{"formula": "Ni9PdPt2", "sg": "P4/mmm", "xc": "r2SCAN meta-GGA", "energy above hull [meV/atom]": 14, "cohesive energy [eV/atom]": 4.83, "states at Fermi level [per eV per atom]": 1.26, "unenhanced Sommerfeld coefficient [mJ/(mol K²)]": 35.8, "density [g/cm³]": 11.97, "formation energy with spin-orbit coupling [eV/atom]": -0.047}
{"formula": "AgCoTi", "sg": "I4mm, tetragonal", "case": "at 7.5 GPa", "xc": "PBEsol+DMFT", "electronic heat capacity coefficient γ [mJ/(mol K²)]": 6.597}
{"formula": "Ni2GaSe2S", "sg": "Cc", "xc": "r2SCAN meta-GGA", "vibrational entropy (50 K) [J/(mol K)]": 22.2, "vibrational entropy (100 K) [J/(mol K)]": 66.6, "vibrational entropy (200 K) [J/(mol K)]": 142.8, "vibrational entropy (298 K) [J/(mol K)]": 195.6, "vibrational entropy (600 K) [J/(mol K)]": 295.8, "vibrational entropy (1000 K) [J/(mol K)]": 371.4}
{"formula": "MgAgP2O7", "sg": "C2, monoclinic", "xc": "r2SCAN meta-GGA", "vibrational entropy (50 K) [J/(mol K)]": 14, "vibrational entropy (100 K) [J/(mol K)]": 48, "vibrational entropy (200 K) [J/(mol K)]": 123, "vibrational entropy (298 K) [J/(mol K)]": 187, "vibrational entropy (600 K) [J/(mol K)]": 336, "vibrational entropy (1000 K) [J/(mol K)]": 463}
{"formula": "ZnCdTe2", "sg": "Cm, monoclinic", "xc": "r2SCAN+rVV10", "isochoric heat capacity (50 K) [J/(mol K)]": 47.6, "isochoric heat capacity (100 K) [J/(mol K)]": 78.0, "isochoric heat capacity (200 K) [J/(mol K)]": 93.2, "isochoric heat capacity (298 K) [J/(mol K)]": 96.8, "isochoric heat capacity (600 K) [J/(mol K)]": 99.2, "isochoric heat capacity (1000 K) [J/(mol K)]": 99.6}
{"formula": "AmCu3Ba2O6", "sg": "P4/mmm, tetragonal", "xc": "r2SCAN meta-GGA", "energy above hull [meV/atom]": 18, "cohesive energy [eV/atom]": 4.94, "states at Fermi level [per eV per atom]": 0.16, "unenhanced Sommerfeld coefficient [mJ/(mol K²)]": 4.6, "density [g/cm³]": 7.45, "formation energy with spin-orbit coupling [eV/atom]": -2.034}
{"formula": "NiFe4", "sg": "R-3m, rhombohedral", "xc": "PBEsol+DMFT", "electronic heat capacity coefficient γ [mJ/(mol K²)]": 102.75}
{"formula": "zinc blende SnGe", "xc": "r2SCAN meta-GGA", "isochoric heat capacity (50 K) [J/(mol K)]": 17.6, "isochoric heat capacity (100 K) [J/(mol K)]": 33.4, "isochoric heat capacity (200 K) [J/(mol K)]": 44.4, "isochoric heat capacity (298 K) [J/(mol K)]": 47.2, "isochoric heat capacity (600 K) [J/(mol K)]": 49.2, "isochoric heat capacity (1000 K) [J/(mol K)]": 49.6}
{"formula": "Ho5Si3B", "sg": "P6_3/mcm, hexagonal", "xc": "r2SCAN meta-GGA", "energy above hull [meV/atom]": 160, "states at Fermi level [per eV per atom]": 0.73, "unenhanced Sommerfeld coefficient [mJ/(mol K²)]": 15.48, "density [g/cm³]": 7.78}
{"formula": "Ag4NiCo", "sg": "P4/mmm, tetragonal", "case": "on the lattice of CoNiCu4", "xc": "PBEsol+DMFT", "electronic heat capacity coefficient γ [mJ/(mol K²)]": 31.758}
{"formula": "PbO", "sg": "Pnma, orthorhombic", "measured": "PbO (phase not stated): standard entropy 68.7 J/(mol K) (298.15 K)", "xc": "r2SCAN+rVV10", "vibrational entropy (50 K) [J/(mol K)]": 12.8, "vibrational entropy (100 K) [J/(mol K)]": 28.4, "vibrational entropy (200 K) [J/(mol K)]": 52.0, "vibrational entropy (298 K) [J/(mol K)]": 69.0, "vibrational entropy (600 K) [J/(mol K)]": 101.8, "vibrational entropy (1000 K) [J/(mol K)]": 126.8}
{"formula": "SrRu2SiP", "sg": "I4mm", "xc": "PBEsol+DMFT", "electronic heat capacity coefficient γ [mJ/(mol K²)]": 5.410}
{"formula": "BiCuSrSb", "sg": "P4/nmm, tetragonal", "xc": "r2SCAN+rVV10", "energy above hull [meV/atom]": 52, "cohesive energy [eV/atom]": 3.43, "states at Fermi level [per eV per atom]": 0.44, "unenhanced Sommerfeld coefficient [mJ/(mol K²)]": 4.16, "density [g/cm³]": 7.43, "formation energy with spin-orbit coupling [eV/atom]": -0.584}
{"formula": "MgCaK2Sb2", "sg": "P-4m2, tetragonal", "xc": "r2SCAN+rVV10", "vibrational entropy (50 K) [J/(mol K)]": 38.4, "vibrational entropy (100 K) [J/(mol K)]": 101.4, "vibrational entropy (200 K) [J/(mol K)]": 189.6, "vibrational entropy (298 K) [J/(mol K)]": 246.0, "vibrational entropy (600 K) [J/(mol K)]": 348.6, "vibrational entropy (1000 K) [J/(mol K)]": 424.8}
{"formula": "NiIn alloyed with Zn at 3 of 12 Ni positions and Al at 1 of 12 In positions", "xc": "r2SCAN meta-GGA", "volume change on forming from the elements [%]": -5.41, "heat of formation [eV/atom]": -0.209, "energy above competing phases [eV/atom]": 0.044}
{"formula": "NbSc6O12", "sg": "R-3, rhombohedral", "xc": "r2SCAN meta-GGA", "energy above hull [meV/atom]": 72, "cohesive energy [eV/atom]": 6.93, "states at Fermi level [per eV per atom]": 0.43, "unenhanced Sommerfeld coefficient [mJ/(mol K²)]": 19.4, "density [g/cm³]": 4.24}
{"formula": "IrSrTeO6", "sg": "P-31c, trigonal", "xc": "r2SCAN meta-GGA", "vibrational entropy (50 K) [J/(mol K)]": 15.3, "vibrational entropy (100 K) [J/(mol K)]": 49.5, "vibrational entropy (200 K) [J/(mol K)]": 119.7, "vibrational entropy (298 K) [J/(mol K)]": 180.0, "vibrational entropy (600 K) [J/(mol K)]": 313.2, "vibrational entropy (1000 K) [J/(mol K)]": 422.1}
{"formula": "MgB2C2", "sg": "Cmce, orthorhombic", "xc": "r2SCAN meta-GGA", "vibrational entropy (50 K) [J/(mol K)]": 1.0, "vibrational entropy (100 K) [J/(mol K)]": 6.5, "vibrational entropy (200 K) [J/(mol K)]": 25.0, "vibrational entropy (298 K) [J/(mol K)]": 45.5, "vibrational entropy (600 K) [J/(mol K)]": 102.5, "vibrational entropy (1000 K) [J/(mol K)]": 157.0}
{"formula": "NbPt", "sg": "Pmma", "xc": "r2SCAN meta-GGA", "vibrational entropy (50 K) [J/(mol K)]": 6.2, "vibrational entropy (100 K) [J/(mol K)]": 23.8, "vibrational entropy (200 K) [J/(mol K)]": 52.0, "vibrational entropy (298 K) [J/(mol K)]": 70.6, "vibrational entropy (600 K) [J/(mol K)]": 104.6, "vibrational entropy (1000 K) [J/(mol K)]": 130.0}
{"formula": "Pb2KCl5", "sg": "P2_1/c, monoclinic", "xc": "r2SCAN+rVV10", "vibrational entropy (50 K) [J/(mol K)]": 62.4, "vibrational entropy (100 K) [J/(mol K)]": 151.2, "vibrational entropy (200 K) [J/(mol K)]": 271.2, "vibrational entropy (298 K) [J/(mol K)]": 348.0, "vibrational entropy (600 K) [J/(mol K)]": 484.8, "vibrational entropy (1000 K) [J/(mol K)]": 586.4}
{"formula": "FeCa2N2", "sg": "C2/m, monoclinic", "xc": "r2SCAN meta-GGA", "isochoric heat capacity (50 K) [J/(mol K)]": 13.0, "isochoric heat capacity (100 K) [J/(mol K)]": 44.5, "isochoric heat capacity (200 K) [J/(mol K)]": 84.5, "isochoric heat capacity (298 K) [J/(mol K)]": 102.0, "isochoric heat capacity (600 K) [J/(mol K)]": 118.0, "isochoric heat capacity (1000 K) [J/(mol K)]": 122.0}
{"formula": "Rh9WTi2", "sg": "R3m, rhombohedral", "xc": "r2SCAN meta-GGA", "energy above hull [meV/atom]": 7, "cohesive energy [eV/atom]": 6.07, "states at Fermi level [per eV per atom]": 0.63, "unenhanced Sommerfeld coefficient [mJ/(mol K²)]": 17.9, "density [g/cm³]": 11.93, "formation energy with spin-orbit coupling [eV/atom]": -0.543}
{"formula": "BaGeN2", "sg": "Pbca, orthorhombic", "xc": "r2SCAN, harmonic, at constant volume", "harmonic heat capacity at 298 K by r2SCAN [J/(mol K)]": 78.4}
{"formula": "Be22Tc", "sg": "Fd-3m, cubic", "xc": "r2SCAN meta-GGA", "energy above hull [meV/atom]": 3, "cohesive energy [eV/atom]": 3.98, "states at Fermi level [per eV per atom]": 0.14, "unenhanced Sommerfeld coefficient [mJ/(mol K²)]": 7.8, "density [g/cm³]": 2.60}
{"formula": "SrScPt2Al", "sg": "I-4m2", "xc": "r2SCAN meta-GGA", "energy above hull [meV/atom]": 33, "cohesive energy [eV/atom]": 5.24, "states at Fermi level [per eV per atom]": 0.58, "unenhanced Sommerfeld coefficient [mJ/(mol K²)]": 6.80, "density [g/cm³]": 8.54, "formation energy with spin-orbit coupling [eV/atom]": -1.072}
{"formula": "Nb2WRh", "sg": "P4/mmm", "xc": "r2SCAN meta-GGA", "energy above hull [meV/atom]": 62, "cohesive energy [eV/atom]": 6.79, "states at Fermi level [per eV per atom]": 0.82, "unenhanced Sommerfeld coefficient [mJ/(mol K²)]": 7.68, "density [g/cm³]": 11.95, "formation energy with spin-orbit coupling [eV/atom]": -0.207}
{"formula": "Co2BaSi", "sg": "P6_3/mmc, hexagonal", "xc": "PBEsol+DMFT", "electronic heat capacity coefficient γ [mJ/(mol K²)]": 18.872}
{"formula": "Ni2Sr2GeSi", "sg": "P4mm, tetragonal", "xc": "PBEsol+DMFT", "electronic heat capacity coefficient γ [mJ/(mol K²)]": 10.356}
{"formula": "In4Au7Pd", "sg": "P-1, triclinic", "xc": "r2SCAN meta-GGA", "energy above hull [meV/atom]": 26, "cohesive energy [eV/atom]": 3.36, "states at Fermi level [per eV per atom]": 0.32, "unenhanced Sommerfeld coefficient [mJ/(mol K²)]": 9.0, "density [g/cm³]": 13.48, "formation energy with spin-orbit coupling [eV/atom]": -0.218}
{"formula": "Mg3ZrCd4", "sg": "P4/mmm", "xc": "r2SCAN meta-GGA", "energy above hull [meV/atom]": 4, "cohesive energy [eV/atom]": 2.01, "states at Fermi level [per eV per atom]": 0.35, "unenhanced Sommerfeld coefficient [mJ/(mol K²)]": 6.64, "density [g/cm³]": 6.11}
{"formula": "Zn3PdLa2", "sg": "Pmm2, orthorhombic", "xc": "r2SCAN meta-GGA", "energy above hull [meV/atom]": 20, "cohesive energy [eV/atom]": 3.27, "states at Fermi level [per eV per atom]": 0.70, "unenhanced Sommerfeld coefficient [mJ/(mol K²)]": 9.90, "density [g/cm³]": 7.07}
{"formula": "GaAu4Ge", "sg": "P4/mmm, tetragonal", "xc": "r2SCAN meta-GGA", "energy above hull [meV/atom]": 92, "cohesive energy [eV/atom]": 3.39, "states at Fermi level [per eV per atom]": 0.34, "unenhanced Sommerfeld coefficient [mJ/(mol K²)]": 4.86, "density [g/cm³]": 13.52, "formation energy with spin-orbit coupling [eV/atom]": 0.015}